First-principles data

When KZnAs [P-6m2, #187] is calculated with DFT-r2SCAN, the heat of formation is -0.6 eV per atom.